Calculated properties

Task: estimate the PBEsol+DMFT result for CoAg6Al [#123] (biaxially strained by +1.5% in the (001) plane).
Answer: linear specific heat coefficient γ 39.800 mJ/(mol K²)

Task: estimate the r²SCAN+rVV10 result for glassy TiO2-La2O3-Al2O3 (23.7 mol% La2O3 and 7.9 mol% Al2O3, balance TiO2) (remark: a learned potential made the glass).
Answer: vibrational entropy at 300 K 2.37 k_B per atom and zero-point energy 69.0 meV per atom

Task: estimate the r²SCAN result for Ca2Cu4GaSn3 [P-4m2].
Answer: energy above hull (E_hull) 39 meV per atom, energy of cohesion 3.56 eV per atom, DOS at EF 0.37 per eV per atom, Sommerfeld parameter γ from the bare DOS at EF 8.7 mJ/(mol K²), ρ 6.31 g/cm³ and formation energy with SOC -0.321 eV per atom

Q: What does r²SCAN give for ScIrGa3 [Pm-3m]?
A: The energy above hull (E_hull) is 20 meV per atom, the energy of cohesion is 4.63 eV per atom, the DOS at EF is 0.37 per eV per atom, the Sommerfeld parameter γ from the bare DOS at EF is 4.30 mJ/(mol K²), the ρ is 9.20 g/cm³ and the formation energy with SOC is -0.696 eV per atom.

Q: What does r²SCAN give for Cu2Au6In [#12]?
A: The energy above hull (E_hull) is 33 meV per atom, the energy of cohesion is 3.47 eV per atom, the DOS at EF is 0.26 per eV per atom, the Sommerfeld parameter γ from the bare DOS at EF is 5.40 mJ/(mol K²), the ρ is 15.73 g/cm³ and the formation energy with SOC is -0.067 eV per atom.

Task: estimate the r²SCAN+rVV10 result for K3Y2PaTe6 [#12].
Answer: energy above hull (E_hull) 21 meV per atom, energy of cohesion 4.26 eV per atom, DOS at EF 0.48 per eV per atom, Sommerfeld parameter γ from the bare DOS at EF 13.6 mJ/(mol K²), ρ 5.06 g/cm³ and formation energy with SOC -1.466 eV per atom

Task: estimate the r²SCAN result for Ti3WNi2 [#123].
Answer: energy above hull (E_hull) 67 meV per atom, energy of cohesion 5.44 eV per atom, DOS at EF 1.06 per eV per atom, Sommerfeld parameter γ from the bare DOS at EF 14.94 mJ/(mol K²), ρ 8.63 g/cm³ and formation energy with SOC -0.217 eV per atom

Q: What does r²SCAN+U give for V2O3F [#63]?
A: The vibrational entropy S_vib at T = 50 K is 3.6 J/(mol K), the vibrational entropy S_vib at T = 100 K is 18.0 J/(mol K), the vibrational entropy S_vib at T = 200 K is 59.4 J/(mol K), the vibrational entropy S_vib at T = 298 K is 98.4 J/(mol K), the vibrational entropy S_vib at T = 600 K is 186.6 J/(mol K) and the vibrational entropy S_vib at T = 1000 K is 259.2 J/(mol K).

Task: estimate the r²SCAN result for Cu6Ga2Al [#12].
Answer: energy above hull (E_hull) 60 meV per atom, energy of cohesion 3.73 eV per atom, DOS at EF 0.22 per eV per atom, Sommerfeld parameter γ from the bare DOS at EF 4.77 mJ/(mol K²) and ρ 8.10 g/cm³

Task: estimate the PBEsol+DMFT result for ordered Ni3In0.5Ga0.5 [#123].
Answer: linear specific heat coefficient γ 24.072 mJ/(mol K²)

Q: What does r²SCAN give for Sr5Ag2Ga [I4/mcm]?
A: The energy above hull (E_hull) is 9 meV per atom, the energy of cohesion is 2.46 eV per atom, the DOS at EF is 0.67 per eV per atom, the Sommerfeld parameter γ from the bare DOS at EF is 12.56 mJ/(mol K²) and the ρ is 4.24 g/cm³.

Task: estimate the r²SCAN result for TiPdSb [#189].
Answer: energy above hull (E_hull) 65 meV per atom, energy of cohesion 4.36 eV per atom, DOS at EF 0.12 per eV per atom, Sommerfeld parameter γ from the bare DOS at EF 0.87 mJ/(mol K²), ρ 8.27 g/cm³ and formation energy with SOC -0.575 eV per atom

Q: What does r²SCAN+rVV10 give for Pd2Te3Se [C2/m]?
A: The energy above hull (E_hull) is 73 meV per atom, the energy of cohesion is 3.46 eV per atom, the DOS at EF is 0.37 per eV per atom, the Sommerfeld parameter γ from the bare DOS at EF is 5.28 mJ/(mol K²), the ρ is 7.35 g/cm³ and the formation energy with SOC is -0.272 eV per atom.

Task: estimate the r²SCAN result for Heusler Ni2MnIn.
Answer: molar heat capacity at constant volume at 50 K 25.6 J/(mol K), molar heat capacity at constant volume at 100 K 63.2 J/(mol K), molar heat capacity at constant volume at 200 K 88.0 J/(mol K), molar heat capacity at constant volume at 298 K 94.0 J/(mol K), molar heat capacity at constant volume at 600 K 98.4 J/(mol K) and molar heat capacity at constant volume at 1000 K 99.2 J/(mol K)

Task: estimate the r²SCAN+rVV10 result for glassy Ti0.92Pb0.08O1.92 (remark: a learned potential made the glass).
Answer: vibrational entropy at 300 K 2.16 k_B per atom and zero-point energy 72.9 meV per atom

Task: estimate the r²SCAN result for Zr2NiRh [Amm2].
Answer: energy above hull (E_hull) 18 meV per atom, energy of cohesion 6.01 eV per atom, DOS at EF 0.76 per eV per atom, Sommerfeld parameter γ from the bare DOS at EF 7.16 mJ/(mol K²) and ρ 8.21 g/cm³